Simulation summary

EuNiGe₃ (I4mm, tetragonal) | r²SCAN (remark: metallic, and in good metals electrons carry most of the heat) | Pugh's ratio B/G 1.90 | longitudinal sound velocity 4.45 km/s | shear wave velocity 2.48 km/s | mean sound velocity vm 2.76 km/s | Debye temperature TD 311 K | κ_min 0.75 W/m-K
Sc₈CO₃N₃ (R3̄m, rhombohedral) | r²SCAN (remark: metallic, and in good metals electrons carry most of the heat) | Pugh's ratio B/G 1.42 | longitudinal sound velocity 8.91 km/s | shear wave velocity 5.37 km/s | mean sound velocity vm 5.94 km/s | Debye temperature TD 768 K | κ_min 2.1 W/m-K
Mg₄PdPtGe₂ (P6̄m2, hexagonal) | r²SCAN (remark: metallic, and in good metals electrons carry most of the heat) | Pugh's ratio B/G 1.81 | longitudinal sound velocity 4.99 km/s | shear wave velocity 2.82 km/s | mean sound velocity vm 3.13 km/s | Debye temperature TD 358 K | κ_min 0.87 W/m-K
YNbSi (P4/nmm, tetragonal) | r²SCAN (remark: metallic, and in good metals electrons carry most of the heat) | Pugh's ratio B/G 1.95 | longitudinal sound velocity 5.68 km/s | shear wave velocity 3.13 km/s | mean sound velocity vm 3.49 km/s | Debye temperature TD 378 K | κ_min 0.88 W/m-K